Calculated properties

- BrCl₃PdRb₂ [Amm2, No. 38]: r2SCAN+rVV10 shear modulus 8.9 GPa, Young's modulus 22.2 GPa, Poisson ratio 0.25, density 3.40 g/cm³, hydrostatic bulk modulus 14.8 GPa, universal anisotropy index 0.23
- Cs2LiCeBr6 [Fm-3m]: r2SCAN+U site moments (Ce) 1.00 μB
- Ho₂O₆S [C2/c, No. 15], at 300 K: r2SCAN meta-GGA frequency below which heat is carried in 100 nm grains (50%) 91 cm-1, frequency below which heat is carried in 100 nm grains (90%) 433 cm-1
- Hg₃SSe₂ [Imm2, No. 44]: DFT (PBEsol) shear modulus 15 GPa, Young's modulus 40 GPa
- GaAl3Sb4 [Cm]: DFT (PBEsol) theoretical band gap 0.4 eV
- BaCu₂Rh [R3m, No. 160]: r2SCAN meta-GGA unscreened plasma energy of free electrons 4.28 eV, least unscreened plasma energy over polarisations 2.34 eV, lowest plasmon 6.37 eV, sunlight absorbed by an opaque piece 47 %, daylight through a 10 nm film 30 %, width of hyperbolic range 0.00 eV
- Mn₃Ni₂ [P4/mmm, No. 123]: PET-OMat-S (machine-learned potential) (remark: without LO-TO splitting) top optical phonon 275 cm-1
- Mn2PtO6 [P321]: r2SCAN+U gap slope with pressure 25.0 meV/GPa, theoretical gap slope with log volume -5.53 eV, theoretical least direct gap slope with log volume -5.41 eV, log moment slope with log volume 0.83, hydrostatic bulk modulus 222 GPa
- NbPdTi₂ [P4/mmm, No. 123]: r2SCAN meta-GGA elastic constant (C11) 205 GPa, elastic constant (C12) 150 GPa, elastic constant (C13) 112 GPa, elastic constant (C33) 221 GPa, elastic constant (C44) 65.2 GPa, elastic constant (C66) 65.6 GPa
- AgAuW₁₀ [C2/m, No. 12]: MACE-MPA-0 (machine-learned potential) shear modulus (Hill average) 54.11 GPa, Young's modulus (Hill average) 151.7 GPa, Poisson's ratio (Hill average) 0.402, longitudinal speed of sound in a polycrystal 4.227 km/s, transverse speed of sound in a polycrystal 1.714 km/s, elastic Debye temperature 228.8 K
- Al₃Au₂Hf₂RhZr [Amm2, No. 38]: r2SCAN meta-GGA electrons per atom (filled shells, Hf 5d) 3.0, band centre from the Fermi level (filled shells, Hf 5d) -2.38 eV, electrons per atom (filled shells, Zr 4d) 3.0, band centre from the Fermi level (filled shells, Zr 4d) -2.13 eV, electrons per atom (filled shells, Rh 4d) 8.4, band centre from the Fermi level (filled shells, Rh 4d) -3.12 eV
- LaZn₅(0001)/RuAl₂(001) interface: r2SCAN+rVV10 shortest distance across 2.60 Å, interface dipole 0.27 eV
- CoAg2CuIn2 [P3m1]: SevenNet-0 (machine-learned potential) (remark: without LO-TO splitting) top optical phonon 170 cm-1
- La₂PZn [Cmcm, No. 63]: r2SCAN+rVV10 field gradient Vzz (Zn) 5.29 ×10²¹ V/m², field gradient's asymmetry (Zn) 0.52, quadrupole coupling size (Zn) 15.6 MHz, highest NQR line (Zn) 4.47 MHz, field gradient Vzz (P) -0.25 ×10²¹ V/m², field gradient's asymmetry (P) 0.96
- Sc3AsTe2 [C2/c]: r2SCAN meta-GGA density 5.40 g/cm³, energy above competing phases 60 meV/atom, cohesive energy 4.67 eV/atom, states at Fermi level 0.59 per eV per atom
- LiO₈Os₂Rb [C2/m, No. 12]: HSE06 hybrid DFT sizes of the largest moments within atomic spheres (Os) 0.30 μB, sizes of the largest moments within atomic spheres (O) 0.10 μB
- CNZr₄ [Imma, No. 74]: DFT (PBEsol) density 6.61 g/cm³, energy above competing phases 37 meV/atom, states at Fermi level 0.65 per eV per atom
- HfPd₄Pt₂Zr [P4/mmm, No. 123], +1.6% biaxial strain in the (110) plane: HSE06 hybrid DFT theoretical band gap 0.0 eV
- C₁₄H₁₃N₃OS [P1̄, No. 2]: r2SCAN+rVV10 shifted to the HSE06 gap refractive index at 589 nm (at 52° from a) 1.57, refractive index at 589 nm (at 36° from c) 1.99, refractive index at 589 nm (at 39° from a) 2.05
- Ag₄PdSc₅ [P4/mmm, No. 123]: r2SCAN meta-GGA interband ε2 (0.5 eV) 53, interband ε2 (0.75 eV) 18, interband ε2 (1 eV) 8.6, interband ε2 (1.25 eV) 6.3, interband ε2 (1.5 eV) 6.4, interband ε2 (2 eV) 5.8
- AgAlGe₂O₆ [C2/c, No. 15], at 300 K: r2SCAN meta-GGA lattice thermal conductivity (a) 1.6 W/(m K), lattice thermal conductivity (b) 1.2 W/(m K), lattice thermal conductivity (c) 1.8 W/(m K)
- CFe₂Ge₂La₂ [C2/m, No. 12]: r2SCAN meta-GGA band centre from the Fermi level (filled shells, Ge 4s) -8.73 eV, electrons per atom (filled shells, Ge 4p) 3.0, band centre from the Fermi level (filled shells, Ge 4p) -2.58 eV, electrons per atom (filled shells, C 2p) 3.2, band centre from the Fermi level (filled shells, C 2p) -3.33 eV
- chalcopyrite AlCuSe₂: HSEsol energy of formation -0.8 eV/atom
- Ca₄Ir₀.₇₅Pd₀.₂₅O₆ [R3̄c, No. 167], statistically disordered mixed crystal: HSE06 hybrid DFT theoretical band gap 1.4 eV